formula; space group; functional; result
ZrHfC2; P4/mmm, no. 123; DFT-r2SCAN; "cell volume 51.12 Å³; number of formula units Z 1"
Rb2CuVS4; Fddd, no. 70; rev-vdW-DF2; "unit cell volume 1666 Å³; number of formula units Z 8; volume per atom 26.03 Å³"
CsTaN2; I-42d, no. 122; HSE06+D3; unit-cell volume (Z = 4) 325.9 Å³
K4Br2IClF4; Amm2, no. 38; DFT-PBEsol; "unit cell volume 575.1 Å³; number of atoms in the cell 24"